DFT results

According to r²SCAN, Zn7Ge(SH)8Cl8 (space group #1) has a net moment per formula unit of 0.00 μB.
According to GGA-PBEsol, VSnPtTe6 (space group Cm) (remark: another spin order may be lower) has a magnetic moment of 1.32 μB/formula unit.
According to r²SCAN+rVV10, RbAg2OsBr8 (space group P-1) has a total spin moment of 0.00 μB per formula unit.
According to r²SCAN+rVV10, RhTi3Te5 (space group #160) has a magnetic moment of 0.00 μB/formula unit.
At the r²SCAN level, CaPu(BO3)2 (space group R-3) shows a magnetic moment per formula unit of 4.0 μB.
According to GGA-PBE, BaAl2O4 (space group I-4) has a total spin moment per formula unit of 0.00 μB.
At the r²SCAN level, NpRh2Ge2 (space group #139) shows a total magnetic moment per formula unit of 4.39 μB.
According to r²SCAN, Ni3PdSi4 (space group #11) has a total magnetic moment of 0.00 μB/formula unit.
At the r²SCAN+rVV10 level, CuSn2S4 (space group #212) shows a total spin moment of 0.00 μB/formula unit.
At the mBJ level, MnSb2F12 (space group P-1) (remark: other calculations of this phase find no net moment) shows a total magnetic moment per formula unit of 5.00 μB.
At the r²SCAN+rVV10 level, Ag3GaI4 (space group #53) shows a magnetic moment per formula unit of 0.00 μB.
According to HSEsol, Mg6Zn7GaTe7Se7 (space group #146) has a total spin moment per formula unit of 0.00 μB.
At the GGA-PBE level, V4AlTe8 (space group #216) shows a net magnetic moment of 5.00 μB per formula unit.
According to r²SCAN+rVV10, KLiSiF6 (space group P312) has a magnetic moment of 0.00 μB/formula unit.
According to r²SCAN+rVV10, Tl2AgU2S6 (space group #12) has a magnetic moment per formula unit of 3.00 μB.
According to r²SCAN, Pd6Hg2B (space group #225) has a magnetic moment of 0.00 μB/formula unit.
At the r²SCAN level, VMoN2 (space group #194) shows a magnetic moment of 0.00 μB per formula unit.
At the BEEF-vdW level, FeCo2Ni (space group #160) (remark: another spin order may be lower) shows a net magnetic moment of 6.40 μB per formula unit.
According to r²SCAN, ScIn4 (space group #65) has a net magnetic moment of 0.00 μB/formula unit.
At the r²SCAN+rVV10 level, Cd2SF2 (space group #164) shows a net moment of 0.00 μB/formula unit.
According to r²SCAN, Ce2Mg3Co2 (space group #65) has a magnetic moment of 0.00 μB per formula unit.
According to PBEsol+SOC, Mn5Os (space group #65) (remark: doubtful: the run may have ended in a false, metastable or unconverged electronic or spin state) has a magnetic moment per formula unit of 0.00 μB.
At the GGA-PBEsol level, MnAu3Ga (space group #11) (remark: another spin order may be lower) shows a magnetic moment of 4.03 μB/formula unit.
According to BEEF-vdW, spinel CuV2S4 has a total spin moment of 3.00 μB/formula unit.
According to GGA-PBEsol, Cs2SrMnBr6 (space group P-3m1) (remark: other calculations of this phase find no net moment) has a net magnetisation per formula unit of 5.0 μ_B.
According to r²SCAN+rVV10, 2H-gallium phosphide has a net magnetic moment of 0.00 μB/formula unit.
At the r²SCAN level, hexagonal zirconium ruthenium phosphide shows a magnetic moment per formula unit of 0.00 μB.
At the GGA-PBEsol level, Ca6VS7O (space group #107) (remark: another spin order may be lower) shows a net magnetisation per formula unit of 1.00 μ_B.
At the r²SCAN+D4 level, Ta2NbO6 (space group Immm) shows a net magnetisation per formula unit of 0.00 μ_B.
According to r²SCAN, TlNi3F7 (space group #74) has a magnetic moment of 0.00 μB/formula unit.
At the r²SCAN level, LaReN3 (space group R-3c) shows a total magnetic moment of 0.00 μB per formula unit.
According to r²SCAN, 1T-manganese diselenide (remark: the magnetic order is undecided) has a magnetic moment per formula unit of 3.0 μB.